Cu2HgSnS4 (I-42m) by HSE06 => cell volume V (Z = 2) 345.3 Å³
calcium chloride (R-3m) by r²SCAN+rVV10 => cell volume V (hexagonal axes) 493.5 Å³, number of formula units Z 6
LiZn2Mn3O8 (C2/m) by r²SCAN+U => cell volume V (Z = 2) 280.8 Å³
Fe4C2AsSe (P-6m2) by r²SCAN => cell volume V (Z = 1) 91.41 Å³